DFT results

Compound, Space group, System, Theory, Resistivity change with the assumed scattering rate scaled by 0.1 [%]
Sn3Mn8Ca4Na4Sb5, P4mm, "double counting: following, bands: r2scan, kelvin: 600", r2SCAN+DMFT at 600 K, 75